Computed values

an optimally tuned hybrid (PBE-based) gives TiO(SO4) (Pnma, orthorhombic) a calculated Eg,dir − Eg,fund (OT hybrid functional) of 0.00 eV, a tuned short-range Fock exchange fraction α of 20.5 % and a spread of the Wannier function used for tuning of 1.12 Å². r2SCAN gives Ca6Al2N (I4/mmm, tetragonal) a partial DOS of Ca 3d states at EF per eV and Ca atom of 0.45, a partial DOS of Al 3p states at EF per eV and Al atom of 1.53 and a partial DOS of N 2p states at EF per eV and N atom of 0.020. r2SCAN gives Pd2GaVO4 (R-3m) a maximum atomic magnetic moment μ_max of 1.33 Bohr magnetons, a magnetization of 0.00 T, a magnitude of the spin polarisation of the Fermi-level density of states of 0.00 % and a lowest energy among non-FM spin configurations, referenced to FM of -63 meV per magnetic atom. PET-OMat-S (machine-learned potential) gives Cd4S3O (P-43m, cubic) a V/N of 23.6 Å^3/atom. r²SCAN+U predicts that Na5PuO6 (C2/m, monoclinic) has a magnetization of 0.076 T. r2SCAN predicts that TiWAg3Al3 (Pmmm) has a density of states N(E) averaged over approximately EF ± 0.4 eV of 0.627 states/eV per atom. r²SCAN with HSE06 band edges predicts that the V_{F} defect in CsAu2F7 (C2/c, monoclinic) (on the 8f position with (x, y, z) = (0.13, 0.03, 0.05)) has a zero-phonon line for electron capture in charge state +1 of 2.30 eV, a structural relaxation energy after a defect of charge +1 captures an electron of 0.82 eV, an avg. phonon energy (e⁻ capture at q = +1) of 40 meV, a classical barrier for nonradiative electron capture in the +1 charge state of 0.66 eV, an emission maximum assuming radiative electron capture by a center of charge +1 of 1.48 eV and a PL band width W(300 K) for electron capture by the +1 state of 0.53 eV. r2SCAN gives Sr2SnO2Se2 (C2/m, monoclinic) (temperature: 600 K) a phonon frequency below which 50% of the heat is carried for a grain size of 100 nm of 63 1/cm and a phonon frequency below which 90% of the heat is carried for a grain size of 100 nm of 363 1/cm. HSE06 predicts that the Lu_{Ca} defect in CaPtF6 (R-3, rhombohedral) (1-in-4 replacement) (remark: doubtful: it includes the strain energy of another functional's geometry) has a substitutional energy of -0.56 eV. r²SCAN shifted to the HSE06 gap gives ZnGe2F6 (C2/c, monoclinic) a zero-frequency electronic refractive index of 1.65, an electronic part of the relative permittivity (εel) of 2.74, a refractive index n (λ = 589 nm) of 1.68, an optical birefringence (λ → ∞) of 0.057, a birefringence Δn at 589 nm of 0.068 and an Abbe no. of 33. r²SCAN+U shifted to the HSE06 gap gives KCo2F6 (C2/m, monoclinic) an electronic part of the relative permittivity (εel) of 6.94, a refractive index n (λ = 589 nm) of 1.38, an optical birefringence (λ → ∞) of 2.477, a birefringence Δn at 589 nm of 0.666 and a direct absorption edge (α = 1 μm⁻¹) of 0.56 eV. r²SCAN+U and HSE06 gives BaMo2O2(P2O7)2 (P2_1/c, monoclinic) a frequency of the highest polar LO mode of 1268 1/cm.